{"compound": "Cd4Al2PNO4", "space_group": "#8", "method": "PBEsol", "volume [Å3/atom]": 15.2}
{"compound": "Sr2Pd2Bi3", "space_group": "#63", "method": "r²SCAN+rVV10", "width of the hyperbolic region [eV]": 0.00, "mean ε2 over 800–2500 nm (interband only, no Drude term)": 34}
{"compound": "α-quartz silicon(IV) oxide", "system": "Li in an interstitial position neighboring Ga at the Si position", "method": "HSE06", "remark": "Ga_Si–Li_i can rearrange into a lower defect", "pair binding energy for (Ga_Si–Li_i)⁺ formed from Ga_Si⁰ + Li_i⁺ (energy released on pairing) [eV]": 0.37, "pair binding energy for (Ga_Si–Li_i)⁰ formed from Ga_Si⁻ + Li_i⁺ (energy released on pairing) [eV]": 1.39}
{"compound": "ZrPd2Zn2", "system": "(100) surface slab, roughly 11 angstroms thick, using the ordered phase's crystallographic axes, outermost palladium atoms replaced by gold", "method": "TM", "calculated E_gap [eV]": 0.00}
{"compound": "Tl3La3HfS8", "space_group": "#166", "method": "r²SCAN+rVV10 shifted to the HSE06 gap", "n_∞": 2.51, "electronic part of the relative permittivity (ε_el)": 6.30, "refractive index n (λ = 589 nm)": 2.72, "birefringence Δn at long wavelengths": 0.014, "optical anisotropy Δn (589 nm)": 0.036, "photon energy hν at the 1 per micron onset of direct absorption [eV]": 2.82}
{"compound": "C10H8Br2CdI2N2", "space_group": "P21/c", "method": "r²SCAN+rVV10", "calculated lowest direct bandgap including spin-orbit interaction [eV]": 3.00}
{"compound": "CsTbTe2", "space_group": "P63/mmc", "method": "r²SCAN+rVV10", "energy separation between the two highest valence bands [eV]": 0.00}
{"compound": "YRuSb", "space_group": "#62", "method": "r²SCAN", "absorptive part of the interband relative permittivity at 0.5 eV": 26, "absorptive part of the interband relative permittivity at 0.75 eV": 29, "absorptive part of the interband relative permittivity at 1 eV": 29, "absorptive part of the interband relative permittivity at 1.25 eV": 25, "absorptive part of the interband relative permittivity at 1.5 eV": 19, "absorptive part of the interband relative permittivity at 2 eV": 15}